DFT results

[PBEsol against the same mixture relaxed again] TiMoAl2Si2 (F222), compare: mixture: PBEsol decomposition energy ΔE_decomp (compound minus competing-phase mixture) = 101 meV per atom
[r2SCAN+U, scaled to measurement] CaCdBe2F8 (I-4), ion: Mn2+, site: Ca: Mn²⁺ emission energy (r2SCAN+U) = 2.57 eV
[r2SCAN with HSE06 band edges] AgZn3InS5 (P1), N-for-S substitution (NS), site 1a at 0.86 0.13 0.4: number of singly occupied orbitals in the +1 charge state = 0.00, number of singly occupied orbitals in the 0 charge state = 1, number of singly occupied orbitals in the -1 charge state = 0.00
[rVV10] Hg3S2Se (C2): lattice parameter a = 7.463 Å, cell length b = 4.266 Å, c = 9.769 Å, density ρ = 7.953 g/cm^3, mean nearest-neighbour distance = 2.461 Å, average bond length from Hg to its 2 closest atoms = 2.484 Å
[r2SCAN+U] TlBa2Cu2CmO7 (Pmm2): minimum Cu–O interatomic distance = 1.95 Å, minimum Tl–O interatomic distance = 2.11 Å, Cm–O nearest-neighbor distance = 2.46 Å, minimum Ba–O interatomic distance = 2.63 Å
[r2SCAN shifted to the HSE06 gap + SOC] Bi14O20(SeO4) (P1): threshold energy for direct absorption of 1 per micrometer = 3.61 eV, calculated onset energy in excess of the band gap Eg = 0.11 eV, threshold energy for direct absorption of 10 per micrometer = 3.91 eV, optical absorption coefficient for vertical transitions at a wavelength of 589 nm = 0.00 per μm, ideal solar cell efficiency for a 0.5 μm thick absorber with direct absorption only = 0.9 %
[DFT-PBEsol] half-Heusler ScNiSb: volume per atom = 18 Å3/atom
[r2SCAN + SOC] TlCu3Se2 (C2/m): energy separation of the spin-split valence bands = 0.00 meV, linear-in-k valence-band spin-splitting parameter = 0.00 eV Å, magnitude of the conduction-band spin splitting = 0.00 meV, spin-splitting strength α in the conduction band = 0.00 eV Å
[r2SCAN+U] Sc3WO7 (C2221): hole eff. mass (b direction) = 3.9 m0, hole effective mass along a = 6.2 m0, c-axis hole effective mass = 11 m0
[DFT-r2SCAN] SrSc3As3 (P3m1): volume per atom = 25 Å3/atom
[DFT-r2SCAN] La4CoPd (C2/c): Curie temperature (Tc) = 127 K, T_MFA = 210 K, TCW = 210 K, spin-wave bandwidth = 262 meV
[DFT-HSE06] Rb5CdF8 (I-4): calculated energy band gap = 0.0 eV